DFT results

rhombohedral InSiTe (space group R-3m) | r²SCAN+rVV10 | isochoric heat capacity (50 K) 27.3 J/(mol K) | isochoric heat capacity (100 K) 47.1 J/(mol K) | isochoric heat capacity (200 K) 63.9 J/(mol K) | isochoric heat capacity (298 K) 69.3 J/(mol K) | isochoric heat capacity (600 K) 73.2 J/(mol K) | isochoric heat capacity (1000 K) 74.4 J/(mol K)
orthorhombic VCu3Au4 (space group Pmma) | DFT-r2SCAN | energy above hull 39 meV/atom | cohesive energy 3.81 eV/atom | states at Fermi level 0.33 per eV per atom | unenhanced Sommerfeld coefficient 6.24 mJ/(mol K²) | density 14.24 g/cm³ | formation energy with spin-orbit coupling -0.073 eV/atom
tetragonal MgGaAlS4 (space group I-4) | DFT-r2SCAN | vibrational entropy (50 K) 14.7 J/(mol K) | vibrational entropy (100 K) 50.4 J/(mol K) | vibrational entropy (200 K) 121.8 J/(mol K) | vibrational entropy (298 K) 177.8 J/(mol K) | vibrational entropy (600 K) 290.5 J/(mol K) | vibrational entropy (1000 K) 378.0 J/(mol K)
hexagonal CeAuIn (space group P-62m) | DFT-r2SCAN | cohesive energy 4.07 eV/atom | states at Fermi level 0.49 per eV per atom | unenhanced Sommerfeld coefficient 3.45 mJ/(mol K²) | density 10.1 g/cm³ | formation energy with spin-orbit coupling -0.823 eV/atom
monoclinic Sc2CoSi2 (space group C2/m) | DFT-r2SCAN | vibrational entropy (50 K) 4.5 J/(mol K) | vibrational entropy (100 K) 26.0 J/(mol K) | vibrational entropy (200 K) 78.0 J/(mol K) | vibrational entropy (298 K) 119.0 J/(mol K) | vibrational entropy (600 K) 200.5 J/(mol K) | vibrational entropy (1000 K) 263.0 J/(mol K)
tetragonal Hf4Fe3Rh (space group P4/mmm) | PBEsol+DMFT | electronic heat capacity coefficient γ 25.264 mJ/(mol K²)
tetragonal Ti3FePt12 (space group P4/mmm) | DFT-r2SCAN | energy above hull 0.0 meV/atom | cohesive energy 6.21 eV/atom | states at Fermi level 0.34 per eV per atom | unenhanced Sommerfeld coefficient 12.8 mJ/(mol K²) | density 17.62 g/cm³ | formation energy with spin-orbit coupling -0.759 eV/atom
orthorhombic Ca6Au2In (space group Immm) | DFT-r2SCAN | energy above hull 32 meV/atom | cohesive energy 2.99 eV/atom | states at Fermi level 0.64 per eV per atom | unenhanced Sommerfeld coefficient 13.50 mJ/(mol K²) | density 4.50 g/cm³ | formation energy with spin-orbit coupling -0.580 eV/atom
CuAlSTe (space group I212121) | PET-OMAD-S (machine-learned potential) | lowest optical phonon at the zone centre (negative if imaginary) 46.72 cm⁻¹ | mean linear thermal expansion coefficient at 300 K 7.229 10⁻⁶/K | mean Grüneisen parameter at 300 K 0.861 | heat capacity at constant pressure at 300 K 91.44 J/(mol K) | entropy at 298.15 K 132.32 J/(mol K)
tetragonal MgCu3Al2 (space group P4/mmm) | DFT-r2SCAN | energy above hull 65 meV/atom | cohesive energy 3.61 eV/atom | states at Fermi level 0.23 per eV per atom | unenhanced Sommerfeld coefficient 3.24 mJ/(mol K²) | density 5.47 g/cm³
scotlandite (PbSO3) | DFT-r2SCAN | isochoric heat capacity (50 K) 33.0 J/(mol K) | isochoric heat capacity (100 K) 57.5 J/(mol K) | isochoric heat capacity (200 K) 79.5 J/(mol K) | isochoric heat capacity (298 K) 93.5 J/(mol K) | isochoric heat capacity (600 K) 113.0 J/(mol K) | isochoric heat capacity (1000 K) 120.0 J/(mol K)
cubic Ra2PmPtO6 (space group Fm-3m) | DFT-r2SCAN | energy above hull 0.0 meV/atom | states at Fermi level 0.57 per eV per atom | unenhanced Sommerfeld coefficient 13.4 mJ/(mol K²) | density 9.37 g/cm³ | net moment without 4f moments 1 μB per formula unit
orthorhombic Y2Mg3In (space group Fmmm) | DFT-r2SCAN | energy above hull 52 meV/atom | cohesive energy 2.89 eV/atom | states at Fermi level 0.68 per eV per atom | unenhanced Sommerfeld coefficient 9.66 mJ/(mol K²) | density 3.91 g/cm³
cotunnite-type MgH2 | DFT-PBEsol (remark: doubtful) | mean linear thermal expansion coefficient at 300 K 24.67 10⁻⁶/K | mean Grüneisen parameter at 300 K 2.002 | heat capacity at constant pressure at 300 K 37.35 J/(mol K) | entropy at 298.15 K 33.03 J/(mol K); vs measured: MgH2 (P42/mnm): heat capacity 35 J/(mol K) (298 K), standard entropy 31.1 J/(mol K) (single crystal, 298 K)
cubic CaMg2In (space group F-43m) | DFT-r2SCAN | energy above hull 52 meV/atom | cohesive energy 2.24 eV/atom | states at Fermi level 0.30 per eV per atom | unenhanced Sommerfeld coefficient 2.84 mJ/(mol K²) | density 3.40 g/cm³
NdNi4Al6 (space group P-6m2) | r²SCAN+DMFT at 600 K with a fixed double counting (remark: 4f levels left out) | magnetic ions' share of the states at the poorer edge of the gap by DMFT, taken as 0 if there is no gap or a wide band sets it 0.00 % | electronic heat capacity coefficient by DMFT 13.1 mJ/(mol K²)
SrPdAuGa2 (space group P4/nmm) | DFT-r2SCAN | energy above hull 31 meV/atom | cohesive energy 3.68 eV/atom | states at Fermi level 0.47 per eV per atom | unenhanced Sommerfeld coefficient 5.50 mJ/(mol K²) | density 8.51 g/cm³ | formation energy with spin-orbit coupling -0.685 eV/atom
Ti2V2C3 (space group C2/m) | DFT-r2SCAN | energy above hull 89 meV/atom | cohesive energy 6.66 eV/atom | states at Fermi level 0.36 per eV per atom | unenhanced Sommerfeld coefficient 5.95 mJ/(mol K²) | density 5.14 g/cm³
orthorhombic Pd4Si (space group Cmmm) | r²SCAN with the coupling to phonons | Sommerfeld coefficient γ in r2SCAN, with any correction for spin-orbit coupling 4.92 mJ/(mol K²); vs measured: Pd4Si (amorphous): Sommerfeld coefficient 1.55 ×10⁻⁴ k_B/K per atom (specific heat)
cubic ScAgAuIn (space group F-43m) | DFT-r2SCAN | energy above hull 31 meV/atom | cohesive energy 3.71 eV/atom | states at Fermi level 0.37 per eV per atom | unenhanced Sommerfeld coefficient 3.52 mJ/(mol K²) | density 10.12 g/cm³ | formation energy with spin-orbit coupling -0.542 eV/atom
tetragonal NbCuGa2 (space group P4/mmm) | DFT-r2SCAN | vibrational entropy (50 K) 9.6 J/(mol K) | vibrational entropy (100 K) 40.4 J/(mol K) | vibrational entropy (200 K) 94.4 J/(mol K) | vibrational entropy (298 K) 130.8 J/(mol K) | vibrational entropy (600 K) 198.4 J/(mol K) | vibrational entropy (1000 K) 248.8 J/(mol K)
alpha-cristobalite GeO2 (space group P41212) | DFT-r2SCAN | mean linear thermal expansion coefficient at 300 K 15.87 10⁻⁶/K | mean Grüneisen parameter at 300 K 0.489 | heat capacity at constant pressure at 300 K 52.80 J/(mol K) | entropy at 298.15 K 58.29 J/(mol K); vs measured: GeO2 (amorphous): linear thermal expansion coefficient 7 10⁻⁶/K; GeO2 (phase not stated): heat capacity 50.16 J/(mol K) (298.15 K), standard entropy 13.21 cal/(mol K) (298 K); GeO2 (rutile, P42/mnm): Grüneisen parameter 1.166 (293 K, thermal, from Hill average bulk modulus, ultrasonic pulse)
tetragonal ZrNi8 (space group I4/mmm), same cell size and shape as ZrIr8 | PBEsol+DMFT | electronic heat capacity coefficient γ 137.70 mJ/(mol K²)
rhombohedral TaW7 (space group R-3m) | DFT-r2SCAN | energy above hull 5 meV/atom | cohesive energy 8.02 eV/atom | states at Fermi level 0.35 per eV per atom | unenhanced Sommerfeld coefficient 6.48 mJ/(mol K²) | density 18.93 g/cm³ | formation energy with spin-orbit coupling -0.055 eV/atom